First-principles data

| crystal | space group | case | functional | result |
|---|---|---|---|---|
| tetragonal KBa5Sc4Sn4 | P4/mmm | - | r²SCAN+rVV10 | bulk modulus 19 GPa |
| monoclinic TaPt2S3Se3 | Cm | free-standing 2D crystal, 1 layer | r²SCAN+D3(BJ) | cleavage energy 0.41 J/m2 |
| hexagonal Zr4N3S | P6_3/mmc | - | DFT (r2SCAN) | colour CIELAB (L*) 89; colour CIELAB (a*) -5; colour CIELAB (b*) 4; colour CIELAB (C*) 7 |
| orthorhombic CsDyZnTe3 | Cmcm | at 300 K | r²SCAN+rVV10 | cubic forces at classical thermal displacements percent of harmonic 22; four phonon percent of heat carrying phonons scattering 11; tunnelling percent of conductivity 7 |
| 3R beta-CuSCN | R3m | antisite N on the S sublattice | r²SCAN with HSE06 band edges | transition level above valence band (0/-1) 0.90 eV; transition level below conduction band (0/-1) 2.52 eV |
| monoclinic HfO2 | P21/c | C on O's site next to Nb on Hf's site | hybrid DFT (HSE06) | transition level above valence band (-1/-2) 4.97 eV; transition level below conduction band (-1/-2) 0.71 eV; transition level above valence band (-2/-3) 5.48 eV; transition level below conduction band (-2/-3) 0.21 eV |
| cubic BaFe6O10 | F23 | - | r²SCAN+U | net magnetic moment 0.00 μB/atom |
| tetragonal RhAu4Zn5 | P4/mmm | - | DFT (r2SCAN) | colour CIELAB (L*) 86; colour CIELAB (a*) 4; colour CIELAB (b*) 5; colour CIELAB (C*) 6 |